{"formula": "Y₃PdAg₂", "sg": "P4/mmm, no. 123", "xc": "PET-OMat-S (machine-learned potential)", "unit cell volume (Z = 1) [Å³]": 140.0}
{"formula": "Cs2Cd2SPo2", "sg": "C2/m", "xc": "PBEsol", "unit cell volume [Å³]": 532.6, "number of atoms in the cell": 14}
{"formula": "Sc₄AsSe₄", "sg": "I4/m, no. 87", "xc": "PET-OMat-S (machine-learned potential)", "unit cell volume [Å³]": 407.4, "number of formula units Z": 2}
{"formula": "La₂AlTe", "sg": "P4/mmm, no. 123", "xc": "HISS", "unit cell volume [Å³]": 133.8, "number of atoms in the cell": 4, "volume per atom [Å³]": 33.45}
{"formula": "ZrCo₆Pt₄Si₂", "sg": "P6̄m2, no. 187", "xc": "PET-OMat-S (machine-learned potential)", "unit cell volume (13 atoms) [Å³]": 175.8}
{"formula": "GaSCl", "sg": "Amm2, no. 38", "xc": "HSE06+D3", "unit cell volume (6 atoms) [Å³]": 169.6}
{"formula": "cesium manganese triiodide", "sg": "P6₃/mmc, no. 194", "xc": "r2SCAN", "unit cell volume [Å³]": 412.7, "number of atoms in the cell": 10, "volume per atom [Å³]": 41.27}
{"formula": "Ba3SrPa2O9", "sg": "C2", "xc": "r2SCAN", "unit cell volume [Å³]": 528.6, "number of formula units Z": 2}
{"formula": "wurtzite zinc monoselenide", "xc": "MACE-MPA-0 (machine-learned potential)", "unit cell volume (4 atoms) [Å³]": 95.23}
{"formula": "Al₃PAsSb", "sg": "Cm, no. 8", "xc": "LDA", "unit cell volume (Z = 4) [Å³]": 562.0}
{"formula": "ordered Zr₀.₂₅Ti₀.₇₅Si", "sg": "Pm, no. 6", "xc": "r²SCAN+SOC", "unit cell volume [Å³]": 124.2, "number of atoms in the cell": 8}
{"formula": "CaMg₃La₂", "sg": "P4/mmm, no. 123", "xc": "PBEsol", "unit cell volume (6 atoms) [Å³]": 180.0, "volume per atom [Å³]": 30.00}
{"formula": "CaNb₄Pd₂", "sg": "P1, no. 1", "xc": "r2SCAN", "unit cell volume [Å³]": 1418, "number of formula units Z": 11}
{"formula": "Ta₂Ag", "sg": "I4/mcm, no. 140", "xc": "PBE", "unit cell volume (Z = 4) [Å³]": 219.3, "volume per atom [Å³]": 18.28}
{"formula": "Sn₄Se₅S₃", "sg": "Pm, no. 6", "xc": "HSE06+D3(BJ)", "unit cell volume [Å³]": 284.5, "number of formula units Z": 1}
{"formula": "LaYO2", "sg": "R-3m", "xc": "GAM", "unit cell volume (hexagonal axes, 12 atoms) [Å³]": 257.0}
{"formula": "ordered PbSe₀.₇₅Te₀.₂₅", "sg": "C2/m, no. 12", "xc": "PBEsol", "unit cell volume (16 atoms) [Å³]": 472.1}
{"formula": "C₄Br₄S₃", "sg": "P1̄, no. 2", "xc": "LDA", "unit cell volume (22 atoms) [Å³]": 440.1, "volume per atom [Å³]": 20.00}
{"formula": "Na₂PdF₃Cl", "sg": "Amm2, no. 38", "xc": "r2SCAN", "unit cell volume (14 atoms) [Å³]": 217.2}
{"formula": "GaPS3Se", "sg": "P1", "xc": "PBEsol", "unit cell volume [Å³]": 137.4, "number of formula units Z": 1}
{"formula": "aluminium nitride", "sg": "Fm3̄m, no. 225", "xc": "PBE", "unit cell volume (Z = 4) [Å³]": 67.38, "volume per atom [Å³]": 8.423}
{"formula": "GeS2", "sg": "P42/nmc", "xc": "r²SCAN+D3(BJ)", "unit cell volume (6 atoms) [Å³]": 133.3}
{"formula": "Pd₆Te", "sg": "R3̄m, no. 166", "xc": "PBEsol", "unit cell volume (hexagonal axes) [Å³]": 324.9, "number of formula units Z": 3, "volume per atom [Å³]": 15.47}
{"formula": "In2TeSe", "sg": "P1", "xc": "vdW-DF3-opt2", "unit cell volume [Å³]": 118.5, "number of formula units Z": 1}